Task: estimate the GGA-PBEsol result for CoAl₂ [P3̄m1].
Answer: unit cell volume (3 atoms) 39.96 Å³

Task: estimate the DFT-LDA result for GaIn₃P₃Sb [Amm2].
Answer: unit cell volume 407.6 Å³, number of formula units Z 2 and volume per atom 25.48 Å³

Task: estimate the MACE-MPA-0 (machine-learned potential) result for TiGe2O6 [C2].
Answer: unit cell volume 294.0 Å³ and number of atoms in the cell 18

Task: estimate the MACE-MPA-0 (machine-learned potential) result for MoReO₆ [P4/mmm].
Answer: unit cell volume (Z = 1) 111.7 Å³ and volume per atom 13.97 Å³

Task: estimate the r²SCAN result for AuSrGe [P6̄m2].
Answer: unit cell volume (3 atoms) 75.78 Å³

Q: What does GGA-PBEsol give for Ta₂AlLaO₈ [Cmmm]?
A: The unit cell volume (24 atoms) is 296.8 Å³.

Task: estimate the r2SCAN+D3(BJ) result for HgTeSeS [C2/m].
Answer: unit cell volume (16 atoms) 419.3 Å³ and volume per atom 26.21 Å³

Task: estimate the r2SCAN+U result for hübnerite (WMnO₄).
Answer: unit cell volume (Z = 2) 139.2 Å³